Task: estimate the HSE result for the (100) surface of Sr2CeO4 (Pbam) (ending in O over O and Sr, from the bulk band edges).
Answer: surface ionisation energy 6.1 eV

Task: estimate the r2SCAN+rVV10 result for R-3m RbHoS2(10-14) on I4/mcm SrS2(112).
Answer: W_sep 0.640 J/m^2, minimum interfacial distance 2.78 Å and interface dipole -0.616 eV

Q: What does r2SCAN+rVV10 give for Gd(NH₃)Br₃ (P1̄, no. 2)?
A: The Curie–Weiss temperature is -4.0 K.

Task: estimate the r²SCAN result for MoCoB (Pnma).
Answer: theoretical density 9.11 g/cm3, energy relative to competing phases 5 meV per atom, cohesive energy (E_coh) 5.90 eV atom⁻¹ and total DOS at the Fermi energy 0.26 per eV per atom

Q: What does r²SCAN give for MoSi2-type Ti2Zn (I4/mmm)?
A: The ħω_ph at 50% of cumulative ρ(77 K) is 13 meV.

Task: estimate the r²SCAN result for NbCo₂B₄ (Immm, no. 71).
Answer: ρλ along the worst axis 20.3 ×10⁻¹⁶ Ω m²

Q: What does r2SCAN+rVV10 give for HfO₂ (001) [Pbca] on top of hexagonal ZnO (101̄0)?
A: The W_sep is 1.67 J/m^2, the minimum interfacial distance is 1.95 Å and the interface dipole is 0.41 eV.

Task: estimate the r²SCAN result for Ca₂RhTiO₆ (P2₁/c, no. 14) (at 300 K).
Answer: frequency at 50% cumulative lattice thermal conductivity for 100 nm grains 99 cm⁻¹ and frequency at 90% cumulative lattice thermal conductivity for 100 nm grains 218 cm⁻¹

Q: What does r2SCAN+U+rVV10 give for CsMgVBr6 (C2)?
A: The depth of the other spin channel's band edge below the valence band maximum is 0.45 eV and the energy of the other spin channel's band edge above the conduction band minimum is 1.26 eV.

Task: estimate the r²SCAN result for Nb₆Zn₆N (Fd3̄m, no. 227).
Answer: main component V_zz of the EFG tensor at Nb 2.13 ×10²¹ V/m², niobium electric field gradient (EFG) asymmetry parameter 0.23, Nb quadrupolar coupling constant C_Q (absolute value) 16.5 MHz, max. NQR freq. (Nb) 2.74 MHz and main component V_zz of the EFG tensor at N 0.00 ×10²¹ V/m²

Task: estimate the r²SCAN result for Sr3Ga3Ge2SbO14 (P321) (at 300 K).
Answer: cubic-to-harmonic force ratio in percent at classical thermal displacements 16, percentage of the inverse lifetime of heat-carrying phonons due to four-phonon collisions 17 and tunnelling contribution as a percentage of thermal conductivity 26

Task: estimate the r2SCAN+rVV10 result for a neutral W-site vacancy (V_W) (site 3 of 3) in NbW₃Se₆Te₂ (Pm, no. 6) (24-atom cell, from the pure elements).
Answer: formation enthalpy 3.7 eV

Q: What does r²SCAN give for PdCu₄Sn (F4̄3m, no. 216)?
A: The electron-phonon resistivity at 300 K is 20 μΩ-cm.

Q: What does r²SCAN give for LaRhAl₃ (I4mm, no. 107)?
A: The single-crystal elastic constant C11 is 144 GPa, the single-crystal elastic constant C12 is 47.0 GPa, the single-crystal elastic constant C13 is 75.4 GPa, the single-crystal elastic constant C33 is 150 GPa, the single-crystal elastic constant C44 is 39.0 GPa and the single-crystal elastic constant C66 is 34.5 GPa.

Q: What does r2SCAN+rVV10 give for Pd (001) on ZrO₂ (110) (polar orthorhombic hafnia type) (remark: this method failed a lab check: a work of adhesion's change between two substrates)?
A: The W_sep is 1.55 J/m^2, the work of adhesion (limited to the metal's work of cohesion) is 1.55 J/m^2 and the equilibrium wetting angle θ_eq is 105 °.

Task: estimate the r²SCAN result for SrTb₂S₄ (Pnma, no. 62) (at 600 K).
Answer: median v_g (heat carriers, lowest-κ direction) 1.5 km s⁻¹ and median phonon scattering time for heat-carrying modes in the direction of poorest heat conduction 6.2 ps